Computed values

1. AlGaSSe2 (space group Cc): r²SCAN wavenumber of the lowest-lying optical phonon at the Brillouin zone centre (negative if imaginary) 67.57 1/cm